DFT results

We ran r2SCAN meta-GGA on NaHfS$_{2}$ (R$\bar{3}$m) and found that its ΔE$_{f}$ is -1.7 eV atom⁻¹.

When RbCuPuBr$_{6}$ (C2/c) is calculated with r²SCAN+U+rVV10, the absolute value of the spin moment μ$_{S}$ at the Cu site (SOC included) is 0.10 μB, the absolute value of the spin moment μ$_{S}$ at the Pu site (SOC included) is 3.96 μB and the net spin moment with SOC is 3.85 μB per formula unit.

We ran r²SCANh on Sc$_{3}$InNb$_{4}$(PO$_{4}$)$_{8}$(SO$_{4}$)$_{4}$ (P1) and found that its magnetization M is 0.0 μB/atom.

When hole transport in Ag$_{2}$BeSnS$_{4}$ (I$\bar{4}$) is calculated with r²SCAN+SOC, the S at carrier concentration 1e+18 cm⁻³ and T = 600 K is 774 μV K⁻¹, the S at carrier concentration 1e+19 cm⁻³ and T = 600 K is 575 μV K⁻¹, the S at carrier concentration 1e+20 cm⁻³ and T = 600 K is 378 μV K⁻¹ and the S at carrier concentration 1e+21 cm⁻³ and T = 600 K is 185 μV K⁻¹.

We ran r2SCAN meta-GGA on ordered Mg$_{0.5}$Zn$_{0.5}$O (R$\bar{3}$m) (at 300 kelvin) and found that its frequency at 50% cumulative lattice thermal conductivity for 100 nm grains is 170 cm⁻¹ and its frequency at 90% cumulative lattice thermal conductivity for 100 nm grains is 389 cm⁻¹.

We ran r2SCAN meta-GGA on Ba$_{4}$Ag$_{2}$Ga (R$\bar{3}$m) and found that its ρ × λ (worst axis) is 34.2 ×10⁻¹⁶ Ω m² and its transport spin polarisation is -20 %.

When MgZnSn$_{2}$As$_{4}$ (I$\bar{4}$) is calculated with PET-OMat-S (machine-learned potential) (remark: without LO-TO splitting), the highest optical phonon frequency at Γ is 287 cm⁻¹.

When NaAlP (C2/m) is calculated with r2SCAN meta-GGA, the electron mass parallel to the a-axis is 0.25 m_e, the electron effective mass along [010] is 0.37 m_e and the electron effective mass perpendicular to the ab plane is 6.4 m_e.

We ran r²SCAN+U on Bi$_{6}$CoO$_{8}$(SO$_{4}$)$_{2}$ (C2) and found that its Bi 6s orbital occupancy per atom is 1.7, its barycentre of the filled part of the Bi 6s band referenced to the valence band edge E$_{v}$ is -8.59 eV, its Bi 6p orbital occupancy per atom is 1.3, its barycentre of the filled part of the Bi 6p band referenced to the valence band edge E$_{v}$ is -3.88 eV, its Co 3d orbital occupancy per atom is 7.2 and its barycentre of the filled part of the Co 3d band referenced to the valence band edge E$_{v}$ is -2.76 eV.

When C8H6I4 (P-1) is calculated with EV93, the directional harmonic mean hole mass ⟨1/m$_{h}$*⟩⁻¹ is 1.307 m_e.

When La$_{2}$Ir$_{3}$CuAl$_{4}$ (P$\bar{4}$m2) is calculated with DFT-LDA, the density of states N(E) averaged over approximately E$_{F}$ ± 0.2 eV is 0.739 states/eV per atom.

When BaPaBr$_{6}$ (C2/m) is calculated with r²SCAN+rVV10, the calculated band gap E$_{g}$ is 1.2 eV.

We ran r²SCAN with HSE06 band edges on Ag vacancy in Ag3AsS4 (I-42m) (site 2a at 0 0 0) and found that its (-/0) thermodynamic transition level above the valence band edge is 0.09 eV and its (-/0) thermodynamic transition level below the conduction band edge is 1.43 eV.

When Y6SnSe3S2 (C2/m) is calculated with r2SCAN meta-GGA, the Y 4d partial density of states at the Fermi level per eV per Y atom is 0.55, the Sn 5s partial density of states at the Fermi level per eV per Sn atom is 0.004, the Sn 5p partial density of states at the Fermi level per eV per Sn atom is 0.12, the Se 4p partial density of states at the Fermi level per eV per Se atom is 0.061 and the S 3p partial density of states at the Fermi level per eV per S atom is 0.042.

When a Ga interstitial (Ga$_{\mathrm{i}}$) in Ba$_{4}$Ga$_{2}$O$_{7}$ (P2$_{1}$/c) is calculated with r²SCAN with HSE06 band edges, the (3-/2-) thermodynamic transition level above the valence band edge is 4.74 eV.

We ran r²SCAN+rVV10 on Tl$_{2}$SiSe$_{3}$ (P$\bar{1}$) and found that its mean force-constant self-term for Tl is 25 N/m, its mean force-constant self-term for Si is 242 N/m and its mean force-constant self-term for Se is 110 N/m.

We ran r2SCAN meta-GGA on AlGe3MoN5 (Pca21) and found that its ΔE$_{f}$ is -0.5 eV atom⁻¹.

We ran r2SCAN meta-GGA on Zn$_{2}$TeO$_{5}$ (C2/c) (at 600 kelvin) and found that its lattice thermal conductivity along the a axis is 1.9 W/(m K), its κ$_{L}$,b is 1.6 W/(m K) and its c-axis lattice thermal conductivity is 2.4 W/(m K).

When Ba$_{3}$MnN$_{3}$ (P6$_{3}$/m) is calculated with GGA-PBEsol, the plasma frequency per spin channel is 1.1 eV, the density of states at the Fermi level per spin is 0.16 per eV per atom, the spin-resolved e–ph coupling parameter, either spin is 0.49 and the transport electron-phonon coupling constant for each spin channel is 0.57.

We ran r2SCAN meta-GGA on Sr$_{2}$Pt$_{3}$InGe$_{4}$ (P$\bar{4}$m2) and found that its V/N is 21 Å³/atom.

We ran r2SCAN meta-GGA on IrAsTe (P213) (remark: without LO-TO splitting) and found that its highest optical phonon frequency at Γ is 251 cm⁻¹.

We ran r²SCAN+SOC on Cr$_{2}$NiRh$_{9}$ (P4/mmm) and found that its local orbital moment on Ni for spin quantisation along the c axis is 0.052 μB, its m$_{orb}$(Cr) for M ∥ a is 0.007 μB and its m$_{orb}$(Ni) for M ∥ a is 0.049 μB.

When BaIr$_{2}$B$_{2}$ (I4/mmm) is calculated with HSE06+SOC, the intrinsic Seebeck coefficient along the a axis at 300 K is 7 μV K⁻¹, the intrinsic Seebeck coefficient along the a axis at 600 K is 15 μV K⁻¹, the intrinsic Seebeck coefficient along the a axis at 900 K is 19 μV K⁻¹, the Seebeck coefficient along c at zero doping and T = 300 K is -12 μV K⁻¹, the Seebeck coefficient along c at zero doping and T = 600 K is -23 μV K⁻¹ and the Seebeck coefficient along c at zero doping and T = 900 K is -33 μV K⁻¹.

We ran r2SCAN meta-GGA on the (110) surface of L12 MnNi3 (Pm-3m) (ending in MnNi over 2 Ni and, on the other side, ending in 2 Ni over MnNi) and found that its average surface energy is 2.45 J/m² and its mean direction-averaged surface stress (tensile positive) is 1.5 N/m.

We ran r²SCAN+SOC on C13H16N2O9 (P21) and found that its spin splitting of the valence band is 0.00 meV and its spin splitting Δ$_{CB}$ is 0.00 meV.

When LiNbF$_{6}$ (R$\bar{3}$) is calculated with r2SCAN meta-GGA, the DOS effective mass m$_{d}$* of the conduction band is 33 m_e, the conduction band effective density of states N$_{c}$ at 300 K is 4.8e+21 per cm³, the energy of the next conduction band above the lowest one is 0.00 eV, the hole effective mass m$_{h}$* is 14 m_e, the DOS effective mass m*$_{DOS}$ (holes) is 28 m_e and the N$_{V}$ (300 K) is 3.8e+21 per cm³.

When Mg2AgInS4 (Cm) is calculated with GGA-PBEsol, the Θ$_{D}$ (elastic) is 247.9 K.

When ordered Sr$_{0.5}$Ca$_{0.5}$Ag$_{5}$ (Pmmm) is calculated with r2SCAN meta-GGA, the Sr 4d partial density of states at the Fermi level per eV per Sr atom is 0.53, the Ca 3d partial density of states at the Fermi level per eV per Ca atom is 0.38 and the Ag 4d partial density of states at the Fermi level per eV per Ag atom is 0.044.

We ran PBEsol+DMFT at 600 K with a fixed double counting, paramagnetic on FeRh$_{3}$Bi$_{12}$ (R$\bar{3}$) (double counting: fixed, kelvin: 600) and found that its gap in the paramagnetic DMFT spectral function is 0.0 eV, its mass enhancement m*/m from DFT+DMFT is 1.60, its linear specific-heat coefficient γ (DMFT, per f.u.) is 40.9 mJ/(mol K²), its largest screened local moment along one axis from paramagnetic DMFT is 1.20 μB and its largest equal-time local moment along one axis in DMFT is 1.98 μB.

We ran r2SCAN meta-GGA on Sr2Cu3Zn5 (P-4m2) and found that its ε′(633 nm) is -17 and its Im(ε) at 633 nm is 12.

When InAl$_{2}$CrS$_{6}$ (C2/c) is calculated with r2SCAN meta-GGA, the EFG tensor eigenvalue V$_{zz}$ for In is -6.78 ×10²¹ V/m², the In-site field-gradient asymmetry parameter is 0.09, the magnitude of e²qQ/h at the In site is 126 MHz, the highest In NQR frequency is 21.1 MHz, the EFG tensor eigenvalue V$_{zz}$ for Al is -1.00 ×10²¹ V/m² and the Al-site field-gradient asymmetry parameter is 0.95.

We ran BLYP on pseudo-hollandite TlCr$_{5}$Se$_{8}$ (remark: in its own antiferromagnetic order) and found that its magnetization M is 0.0 μB/atom.